First-principles data

r2SCAN with HSE06 band edges run on CaCrO4 (space group I41/amd), Mn on Ca's site, in the growth that favours it most finished: formation energy with Fermi level in mid gap = 1.44 eV
r2SCAN+rVV10 with HSE06 band edges run on 1T-ZrSe2, N replacing Se, in the growth that favours it most finished: formation energy with Fermi level in mid gap = 0.90 eV
r2SCAN with HSE06 band edges run on Bi2O3 (space group P21/c), Zr on Bi's site, site 4e at 0.07 0.13 0.16, in the growth that favours it most finished: formation energy with Fermi level in mid gap = 0.75 eV
r2SCAN with HSE06 band edges run on tetragonal Sr2TeF2 (space group I4/mmm), F self-interstitial, in the growth that favours it most finished: formation energy with Fermi level in mid gap = 0.68 eV
r2SCAN+rVV10 with HSE06 band edges run on monoclinic Ba3Si2As4 (space group C2/c), O replacing As, site 8f at 0.24 0.43 0.25, in the growth that favours it most finished: formation energy with Fermi level in mid gap = 1.42 eV
r2SCAN with HSE06 band edges run on trigonal Li3DySb2 (space group P-3m1), Dy self-interstitial, in the growth that favours it most finished: formation energy with Fermi level in mid gap = 1.63 eV
r2SCAN with HSE06 band edges run on RbYO2 (space group R-3m), interstitial Y, in the growth that favours it most (remark: further charges may be stable) finished: formation energy with Fermi level in mid gap = 4.61 eV
r2SCAN with HSE06 band edges run on tetragonal ZrGeO4 (space group I41/a), O vacancy, in the growth that favours it most (remark: further charges may be stable) finished: formation energy with Fermi level in mid gap = 1.49 eV
r2SCAN with HSE06 band edges run on Sm2CoScO6 (space group P21/c), Sc on Sm's site, in the growth that favours it most finished: formation energy with Fermi level in mid gap = 0.96 eV
r2SCAN with HSE06 band edges run on Ge2ON2 (space group Cmc21), interstitial H, in the growth that favours it most finished: formation energy with Fermi level in mid gap = 0.41 eV
r2SCAN with HSE06 band edges run on orthorhombic YCuS2 (space group Pnma), S self-interstitial, in the growth that favours it most (remark: further charges may be stable) finished: formation energy with Fermi level in mid gap = 1.32 eV
r2SCAN+rVV10 with HSE06 band edges run on tetragonal AgCd2GaSe4 (space group I-42m), In replacing Cd, in the growth that favours it most finished: formation energy with Fermi level in mid gap = 0.01 eV
r2SCAN with HSE06 band edges run on wurtzite BP (space group P63mc), H interstitial, in the growth that favours it most (remark: further charges may be stable) finished: formation energy with Fermi level in mid gap = 3.36 eV
r2SCAN with HSE06 band edges run on Ca7NbSi4O17F (space group Pc), F vacancy, in the growth that favours it most finished: formation energy with Fermi level in mid gap = 0.04 eV
r2SCAN with HSE06 band edges run on olivine-type Mg2SiSe4, Si self-interstitial, in the growth that favours it most (remark: further charges may be stable) finished: formation energy with Fermi level in mid gap = 3.12 eV
r2SCAN+rVV10 with HSE06 band edges run on orthorhombic CuC2N3 (space group Cmcm), H interstitial, in the growth that favours it most finished: formation energy with Fermi level in mid gap = 1.24 eV
r2SCAN with HSE06 band edges run on rhombohedral SrZr4(PO4)6 (space group R-3), Li replacing Sr, in the growth that favours it most (remark: further charges may be stable) finished: formation energy with Fermi level in mid gap = -0.24 eV
r2SCAN with HSE06 band edges run on MgGeO3 ilmenite, Mg antisite on the Ge site, in the growth that favours it most (remark: further charges may be stable) finished: formation energy with Fermi level in mid gap = 2.32 eV
r2SCAN with HSE06 band edges run on orthorhombic ZnSn2O5 (space group Cmcm), Sn vacancy, in the growth that favours it most (remark: further charges may be stable) finished: formation energy with Fermi level in mid gap = 5.85 eV
r2SCAN with HSE06 band edges run on 3C-SiC (space group F-43m), Fe on Si's site, in the growth that favours it most finished: formation energy with Fermi level in mid gap = 3.25 eV
r2SCAN+rVV10 with HSE06 band edges run on orthorhombic ordered Cd0.2Zn0.8Te0.8Se0.2 (space group Imm2), F replacing Se, in the growth that favours it most finished: formation energy with Fermi level in mid gap = 1.42 eV
r2SCAN+rVV10 with HSE06 band edges run on tetragonal MgBeSn2As4 (space group I-4), Li replacing Be, in the growth that favours it most finished: formation energy with Fermi level in mid gap = 0.41 eV
r2SCAN with HSE06 band edges run on triclinic Lu2Ge2O7 (space group P-1), Er replacing Lu, site 2i at 0.23 0.45 0.24, in the growth that favours it most finished: formation energy with Fermi level in mid gap = 0.21 eV
r2SCAN with HSE06 band edges run on tetragonal BaHfN2 (space group P4/nmm), O replacing N, site 2c at 0.25 0.25 0.68, in the growth that favours it most finished: formation energy with Fermi level in mid gap = -0.89 eV
r2SCAN with HSE06 band edges run on Ag2CdZn3Ga2S8 (space group P1), Ag vacancy, site 1a at 0 0 0, in the growth that favours it most (remark: further charges may be stable) finished: formation energy with Fermi level in mid gap = 0.25 eV
r2SCAN+rVV10 with HSE06 band edges run on cubic ZnTe (space group F-43m), N replacing Te, in the growth that favours it most finished: formation energy with Fermi level in mid gap = 1.74 eV
r2SCAN with HSE06 band edges run on Rb2Na3ReO6 (space group C2/m), Pr on Na's site, site 4h at 0 0.17 0.5, in the growth that favours it most (remark: further charges may be stable) finished: formation energy with Fermi level in mid gap = -1.36 eV
r2SCAN with HSE06 band edges run on sapphire (Al2O3), B replacing O, in the growth that favours it most (remark: further charges may be stable) finished: formation energy with Fermi level in mid gap = 5.31 eV
r2SCAN with HSE06 band edges run on triclinic Pb2B2O5 (space group P1), Cl replacing O, site 1a at 0.9 0.43 0.41, in the growth that favours it most finished: formation energy with Fermi level in mid gap = 0.71 eV
r2SCAN+rVV10 with HSE06 band edges run on chalcopyrite MgSnSb2, Fe replacing Sn, in the growth that favours it most finished: formation energy with Fermi level in mid gap = 1.50 eV
r2SCAN with HSE06 band edges run on tetragonal ordered CaGe0.5Si0.5N2 (space group I-4), C replacing N, in equilibrium with the phases into which the crystal would decompose finished: formation energy with Fermi level in mid gap = 3.28 eV
r2SCAN with HSE06 band edges run on Si2ON2 (space group Cmc21), Ru on Si's site, in the growth that favours it most finished: formation energy with Fermi level in mid gap = 5.42 eV